compound, space group, theory, result
Y2ZnAl, Fm-3m, r2SCAN+D3(BJ)-ATM+SOC, unit-cell volume (Z = 4) 365.7 Å³
tetragonal LiAlCl4, I-4, HSE06, unit-cell volume 352.0 Å³; number of formula units Z 2
cubic WRu2Al, Fm-3m, SevenNet-l3i5 (machine-learned potential), unit-cell volume (16 atoms) 232.6 Å³
melilite-type Ba2MgGe2O7, -, MACE-MPA-0 (machine-learned potential), unit-cell volume (Z = 2) 405.3 Å³
orthorhombic WPt, Pmma, r2SCAN, unit-cell volume 61.24 Å³; number of atoms in the cell 4
TaIr4Al5, P4/mmm, PBEsol, unit-cell volume 139.5 Å³; number of formula units Z 1; volume per atom 13.95 Å³
orthorhombic Sr8In2Sn, Immm, r2SCAN, unit-cell volume (Z = 2) 867.2 Å³
InAl4GaN6, Cm, PET-MAD-S 1.6 (machine-learned potential), unit-cell volume (24 atoms) 272.3 Å³
rhombohedral LiBiO3, R3c, MACE-MPA-0 (machine-learned potential), "unit-cell volume (hexagonal axes, 30 atoms) 363.3 Å³"
Ga2AlSbAs2, P3m1, PET-OMAD-S (machine-learned potential), unit-cell volume (Z = 1) 147.9 Å³; volume per atom 24.66 Å³
B5N4Sb, I-4m2, PBEsol, unit-cell volume 163.3 Å³; number of formula units Z 2
hexagonal Sb3Te4, P63/m, PET-OMAD-S (machine-learned potential), unit-cell volume 438.7 Å³; number of atoms in the cell 14